First-principles data

GW (G0W0 from PBE) gives GaAlN2 (P3m1) a calculated band gap of 4.31 eV.
r2SCAN+rVV10 predicts that beta-SrCN2 (R-3m) has a mean electron effective mass of 0.58 m_e.
PET-OMAD-S (machine-learned potential) predicts that tetragonal AlBN<sub>2</sub> (P-4m2) (biaxially strained by +2% in the (110) plane) has an energy relative to the unstrained cell of 8.677 meV/atom and a mean in-plane stress, positive in tension of 8.393 GPa.
WC gives T2-Al<sub>2</sub>MgC<sub>2</sub> a hole mass (harmonic mean over directions) of 0.622 m_e.